{"formula": "TiNiP", "sg": "#62", "xc": "DFT-PBEsol", "transport spin polarisation P_t (negative for minority spin) [%]": 0.0}
{"formula": "CuMo₃S₄", "sg": "#2", "xc": "r2SCAN+rVV10", "transport spin polarisation P_t (negative for minority spin) [%]": 0.0, "v_F (rms) [10⁵ m/s]": 1.95, "minimum plasma energy ħω_p over all directions [eV]": 1.57, "ρ × λ [10⁻¹⁶ Ω m²]": 31.0, "resistivity times electron mean free path along the axis where the product is smallest [10⁻¹⁶ Ω m²]": 26.3, "highest ρλ among the transport axes [10⁻¹⁶ Ω m²]": 41.8}
{"formula": "NdNi₂As₂", "sg": "#129", "xc": "DFT-r2SCAN", "transport spin polarisation P_t (negative for minority spin) [%]": 0.0}
{"formula": "AgMo₆S₈", "sg": "#148", "xc": "DFT-r2SCAN", "transport spin polarisation P_t (negative for minority spin) [%]": 0.0, "minimum plasma energy ħω_p over all directions [eV]": 1.62, "ω_p (maximum over directions) [eV]": 1.94, "ρ × λ [10⁻¹⁶ Ω m²]": 35.3, "resistivity times electron mean free path along the axis where the product is smallest [10⁻¹⁶ Ω m²]": 29.7, "highest ρλ among the transport axes [10⁻¹⁶ Ω m²]": 38.8}
{"formula": "CaCu5-type LaCu₅", "xc": "r2SCAN+rVV10", "transport spin polarisation P_t (negative for minority spin) [%]": 0.0, "v_F (rms) [10⁵ m/s]": 5.01, "minimum plasma energy ħω_p over all directions [eV]": 4.10, "ρ × λ [10⁻¹⁶ Ω m²]": 10.4, "resistivity times electron mean free path along the axis where the product is smallest [10⁻¹⁶ Ω m²]": 6.7, "highest ρλ among the transport axes [10⁻¹⁶ Ω m²]": 14.4}
{"formula": "Zr₅HTe₄", "sg": "#87", "xc": "DFT-r2SCAN", "transport spin polarisation P_t (negative for minority spin) [%]": 0.0, "minimum plasma energy ħω_p over all directions [eV]": 2.28, "maximum plasma frequency (r2SCAN) [eV]": 2.82, "ρ × λ [10⁻¹⁶ Ω m²]": 33.0, "resistivity times electron mean free path along the axis where the product is smallest [10⁻¹⁶ Ω m²]": 24.7, "highest ρλ among the transport axes [10⁻¹⁶ Ω m²]": 39.7}
{"formula": "PaPtCd", "sg": "P-62m", "xc": "DFT-r2SCAN", "transport spin polarisation P_t (negative for minority spin) [%]": 0.0, "minimum plasma energy ħω_p over all directions [eV]": 1.56, "ω_p (maximum over directions) [eV]": 3.31, "ρ × λ [10⁻¹⁶ Ω m²]": 25.6, "resistivity times electron mean free path along the axis where the product is smallest [10⁻¹⁶ Ω m²]": 11.9, "highest ρλ among the transport axes [10⁻¹⁶ Ω m²]": 60.1}
{"formula": "In₁₀Pb₃Te₃", "sg": "#123", "xc": "r2SCAN+rVV10", "transport spin polarisation P_t (negative for minority spin) [%]": 0.0, "v_F (rms) [10⁵ m/s]": 9.34, "minimum plasma energy ħω_p over all directions [eV]": 2.14, "ρ × λ [10⁻¹⁶ Ω m²]": 19.0, "resistivity times electron mean free path along the axis where the product is smallest [10⁻¹⁶ Ω m²]": 13.9, "highest ρλ among the transport axes [10⁻¹⁶ Ω m²]": 69.1}